Ca2CoGe2 (space group C2/m) was studied in r²SCAN, where its electrons per atom (filled shells, Co 3d) equals 7.9, its band centre from the Fermi level (filled shells, Co 3d) equals -2.12 eV, its electrons per atom (filled shells, Ge 4s) equals 1.6, its band centre from the Fermi level (filled shells, Ge 4s) equals -8.43 eV, its electrons per atom (filled shells, Ge 4p) equals 3.6 and its band centre from the Fermi level (filled shells, Ge 4p) equals -2.28 eV.
Within r2SCAN+rVV10, Rb<sub>2</sub>NaInSb<sub>2</sub> (space group Ibam) is found to have an electrons per atom (filled shells, Rb 4p) of 6.0, a band centre from the valence band top (filled shells, Rb 4p) of -12.02 eV, an electrons per atom (filled shells, In 5s) of 1.1, a band centre from the valence band top (filled shells, In 5s) of -5.44 eV, an electrons per atom (filled shells, In 5p) of 1.9 and an electrons per atom (filled shells, Sb 5s) of 1.6.
Ag<sub>3</sub>Sc<sub>3</sub>TiTe<sub>8</sub> (space group R-3m) was studied in r2SCAN+rVV10, where its electrons per atom (filled shells, Te 5s) equals 1.8, its band centre from the Fermi level (filled shells, Te 5s) equals -11.35 eV, its electrons per atom (filled shells, Te 5p) equals 4.7 and its band centre from the Fermi level (filled shells, Te 5p) equals -2.92 eV.
Within r2SCAN+rVV10, C11H13F3O7 (space group P21) is found to have an electrons per atom (filled shells, F 2p) of 5.3 and a band centre from the valence band top (filled shells, F 2p) of -4.90 eV.
ZrTi<sub>5</sub>N<sub>6</sub> (space group C2/m) was studied in r²SCAN, where its electrons per atom (filled shells, Zr 4d) equals 2.4, its band centre from the Fermi level (filled shells, Zr 4d) equals -4.80 eV, its electrons per atom (filled shells, Ti 3d) equals 2.5, its band centre from the Fermi level (filled shells, Ti 3d) equals -3.93 eV, its electrons per atom (filled shells, N 2p) equals 4.2 and its band centre from the Fermi level (filled shells, N 2p) equals -5.46 eV.
Within r2SCAN+rVV10, CsTl<sub>2</sub>HgBr<sub>6</sub> (space group Cm) is found to have an electrons per atom (filled shells, Cs 5p) of 6.0, a band centre from the Fermi level (filled shells, Cs 5p) of -7.80 eV, an electrons per atom (filled shells, Tl 6s) of 1.8, a band centre from the Fermi level (filled shells, Tl 6s) of -4.37 eV, an electrons per atom (filled shells, Tl 6p) of 1.1 and an electrons per atom (filled shells, Hg 5d) of 10.
ZnB3O4(OH)3 (space group P21/c) was studied in r²SCAN, where its electrons per atom (filled shells, Zn 3d) equals 9.9, its band centre from the valence band top (filled shells, Zn 3d) equals -3.89 eV, its electrons per atom (filled shells, H 1s) equals 0.4, its band centre from the valence band top (filled shells, H 1s) equals -6.56 eV, its electrons per atom (filled shells, B 2p) equals 1.1 and its band centre from the valence band top (filled shells, B 2p) equals -5.47 eV.
Within r2SCAN+U+rVV10, C4H8CuN2O6 (space group P21/c) is found to have an electrons per atom (filled shells, N 2p) of 4.2, a band centre from the valence band top (filled shells, N 2p) of -5.43 eV, an electrons per atom (filled shells, H 1s) of 0.6, a band centre from the valence band top (filled shells, H 1s) of -6.76 eV, an electrons per atom (filled shells, Cu 3d) of 9.2 and a band centre from the valence band top (filled shells, Cu 3d) of -3.04 eV.
LaPtAuAl<sub>5</sub> (space group Imm2) was studied in r²SCAN, where its electrons per atom (filled shells, La 5d) equals 2.1, its band centre from the Fermi level (filled shells, La 5d) equals -2.70 eV, its electrons per atom (filled shells, La 4f) equals 0.2, its band centre from the Fermi level (filled shells, La 4f) equals -1.64 eV, its electrons per atom (filled shells, Pt 5d) equals 9.0 and its band centre from the Fermi level (filled shells, Pt 5d) equals -4.62 eV.
PbLuCuS<sub>3</sub> (space group Cmcm) was studied in r²SCAN, where its electrons per atom (filled shells, Cu 3d) equals 9.7, its band centre from the valence band top (filled shells, Cu 3d) equals -1.92 eV, its electrons per atom (filled shells, S 3p) equals 4.8 and its band centre from the valence band top (filled shells, S 3p) equals -3.00 eV.
Within r²SCAN, Y2PdGa10 (space group I4/mmm) is found to have an electrons per atom (filled shells, Ga 4p) of 2.1 and a band centre from the Fermi level (filled shells, Ga 4p) of -4.07 eV.
Ba3Ru4Ga4 (space group I-43m) was studied in r²SCAN, where its electrons per atom (filled shells, Ga 4p) equals 2.3 and its band centre from the Fermi level (filled shells, Ga 4p) equals -1.98 eV.
Within r2SCAN+rVV10, Rb5GaBr6 (space group C2/m) is found to have an electrons per atom (filled shells, Rb 4p) of 6.0, a band centre from the valence band top (filled shells, Rb 4p) of -9.61 eV, an electrons per atom (filled shells, Ga 4s) of 1.9, a band centre from the valence band top (filled shells, Ga 4s) of -2.74 eV, an electrons per atom (filled shells, Ga 4p) of 0.9 and an electrons per atom (filled shells, Br 4p) of 5.7.
RaIrF6 (space group R-3) was studied in r²SCAN, where its electrons per atom (filled shells, Ir 5d) equals 6.4, its band centre from the valence band top (filled shells, Ir 5d) equals -3.22 eV, its electrons per atom (filled shells, F 2p) equals 5.6 and its band centre from the valence band top (filled shells, F 2p) equals -4.47 eV.
Within r2SCAN+rVV10, Fr<sub>5</sub>AgPoO<sub>2</sub> (space group P4/mmm) is found to have an electrons per atom (filled shells, Ag 4d) of 9.6, a band centre from the valence band top (filled shells, Ag 4d) of -3.79 eV, an electrons per atom (filled shells, Po 6p) of 5.2, a band centre from the valence band top (filled shells, Po 6p) of -1.06 eV, an electrons per atom (filled shells, O 2p) of 5.3 and a band centre from the valence band top (filled shells, O 2p) of -1.38 eV.
Within r²SCAN, HfTi<sub>2</sub>Ru<sub>3</sub> (space group P4/mmm) is found to have an electrons per atom (filled shells, Hf 5d) of 2.9, a band centre from the Fermi level (filled shells, Hf 5d) of -3.15 eV, an electrons per atom (filled shells, Ti 3d) of 2.7, a band centre from the Fermi level (filled shells, Ti 3d) of -2.72 eV, an electrons per atom (filled shells, Ru 4d) of 7.4 and a band centre from the Fermi level (filled shells, Ru 4d) of -2.98 eV.
Within r2SCAN+rVV10, La<sub>6</sub>AsP<sub>2</sub>S<sub>3</sub> (space group C2/m) is found to have an electrons per atom (filled shells, La 5d) of 2.0, an electrons per atom (filled shells, La 4f) of 0.2, a band centre from the Fermi level (filled shells, La 4f) of -2.44 eV, an electrons per atom (filled shells, As 4s) of 1.4, a band centre from the Fermi level (filled shells, As 4s) of -10.48 eV and an electrons per atom (filled shells, As 4p) of 3.7.
BaAgGe (space group Imm2) was studied in r²SCAN, where its electrons per atom (filled shells, Ba 5p) equals 6.0, its band centre from the Fermi level (filled shells, Ba 5p) equals -14.17 eV, its electrons per atom (filled shells, Ag 4d) equals 9.8, its band centre from the Fermi level (filled shells, Ag 4d) equals -5.24 eV, its electrons per atom (filled shells, Ge 4s) equals 1.7 and its band centre from the Fermi level (filled shells, Ge 4s) equals -8.40 eV.
Within r2SCAN+rVV10, Rb2TcI4Br2 (space group C2/m) is found to have an electrons per atom (filled shells, Rb 4p) of 6.0, a band centre from the valence band top (filled shells, Rb 4p) of -10.08 eV, an electrons per atom (filled shells, Tc 4d) of 5.5, a band centre from the valence band top (filled shells, Tc 4d) of -2.93 eV, an electrons per atom (filled shells, I 5p) of 5.4 and a band centre from the valence band top (filled shells, I 5p) of -1.60 eV.
M-YTaO<sub>4</sub> was studied in r²SCAN, where its electrons per atom (filled shells, Y 4d) equals 1.1, its band centre from the valence band top (filled shells, Y 4d) equals -2.85 eV, its electrons per atom (filled shells, Ta 5d) equals 2.4, its band centre from the valence band top (filled shells, Ta 5d) equals -3.45 eV, its electrons per atom (filled shells, O 2p) equals 4.9 and its band centre from the valence band top (filled shells, O 2p) equals -2.15 eV.
Within r²SCAN, ZrRhCu<sub>2</sub> (space group I-4m2) is found to have an electrons per atom (filled shells, Zr 4d) of 3.2, a band centre from the Fermi level (filled shells, Zr 4d) of -2.87 eV, an electrons per atom (filled shells, Rh 4d) of 8.4, a band centre from the Fermi level (filled shells, Rh 4d) of -2.63 eV, an electrons per atom (filled shells, Cu 3d) of 9.7 and a band centre from the Fermi level (filled shells, Cu 3d) of -3.39 eV.
TlPuTeO<sub>6</sub> (space group Ima2) was studied in r2SCAN+U, where its electrons per atom (filled shells, Pu 5f) equals 4.6, its band centre from the valence band top (filled shells, Pu 5f) equals -1.75 eV, its electrons per atom (filled shells, Te 5s) equals 0.7, its band centre from the valence band top (filled shells, Te 5s) equals -9.67 eV, its electrons per atom (filled shells, Te 5p) equals 1.2 and its band centre from the valence band top (filled shells, Te 5p) equals -5.58 eV.
Within r²SCAN, Y<sub>3</sub>IrAl<sub>3</sub>Si<sub>2</sub> (space group P-62m) is found to have an electrons per atom (filled shells, Si 3p) of 3.1 and a band centre from the Fermi level (filled shells, Si 3p) of -3.01 eV.
Within r²SCAN, CsK<sub>2</sub>PdF<sub>5</sub> (space group P4/mbm) is found to have an electrons per atom (filled shells, F 2p) of 5.7 and a band centre from the valence band top (filled shells, F 2p) of -2.73 eV.